At the r2SCAN+SOC level, conduction electrons in cesium vanadium oxide CsV3O8 in P21/m shows a maximum power factor divided by relaxation time at 300 K of 6.5 ×10¹⁰ W/(m K² s), a maximum power factor divided by relaxation time at 600 K of 11 ×10¹⁰ W/(m K² s) and a maximum power factor divided by relaxation time at 900 K of 12 ×10¹⁰ W/(m K² s).

According to r²SCAN, Sc4SbN3 in P63/mmc has a maximum phonon frequency of 564 cm⁻¹, an average phonon frequency of 318 cm⁻¹, a Debye temperature from the mean lattice vibrational frequency of 610 K, a max. phononic bandgap width of 0 cm⁻¹, a zero-point vibrational energy (ZPVE) of 59.2 meV/atom and a gravimetric heat capacity at constant volume (298 K) of 0.470 J/g·K.

According to r2SCAN+U, CoSO4 in Cmcm (at 300 K) has a median mean free path of heat carriers of 17 nm, a median velocity of the phonons responsible for heat conduction of 3.1 km s⁻¹ and a median heat-carrier lifetime of 5.0 ps.

At the MACE-MPA-0 (machine-learned potential) level, HfCuPb intermetallic in Pnma (remark: doubtful: it relaxed to a cell whose proportions differ from the given one's by over 8%) shows a mean atomic volume of 19.8 Å^3/atom.

At the r2SCAN+SOC level, p-type conduction in silver phosphide AgP2 in P21/c (remark: The undoped crystal's own electrons and holes change the coefficient by 10 μV/K or more up to 10¹⁸ per cm³ at 900 K, and the second set's often at heavier doping and lower temperature too. Those values hang on the gap, and on giving electrons and holes the same relaxation time. r2SCAN usually makes a gap too narrow. HSE06 gives these bands a gap of 1.23 eV) shows a thermoelectric power (TEP) at 300 K with doping of 1e+18 per cubic centimetre of 395 μV K⁻¹, a thermoelectric power (TEP) at 300 K with doping of 1e+19 per cubic centimetre of 205 μV K⁻¹, a thermoelectric power (TEP) at 300 K with doping of 1e+20 per cubic centimetre of 80 μV K⁻¹ and a thermoelectric power (TEP) at 300 K with doping of 1e+21 per cubic centimetre of 46 μV K⁻¹.

At the r²SCAN level, Mg2PtGa3 intermetallic in P63/mmc shows a real permittivity ε′ at 633 nm of -2.3 and an ε2 at 633 nm of 38.

According to r²SCAN, TiPd15Sn4 in P4/mmm has a real permittivity ε′ at 633 nm of -8.0 and an ε2 at 633 nm of 37.

At the r²SCAN level, K2Mg2Ge2O7 in P-31m shows a r2SCAN band gap without spin-orbit coupling of 4.38 eV.

According to r2SCAN+rVV10, Cu2CsBrCl2 in P21/m has a heat of formation of -1.13 eV/atom.

According to r²SCAN, C10HgMn2O10 in P-1 (at 3 GPa) has a directionally averaged hole effective mass (harmonic mean) of 2.917 m0.

At the r2SCAN+rVV10 and r2SCAN level, rhombohedral Bi2Se3 in R-3m shows an electron Fröhlich parameter αe of 0.483, an electron-polaron binding energy Eb of 9.0 meV, an electron-polaron mass m_pol of 0.17 m0, a valence-band Fröhlich constant of 0.654, a hole polaron binding energy of 12 meV and a m* (hole polaron) of 0.34 m0.

At the r²SCAN level, the lanthanum rhodium germanide LaRhGe in P21/c shows a spectral extent of optical hyperbolicity of 0.00 eV and an avg. Im ε_inter for λ from 800 to 2500 nm of 38.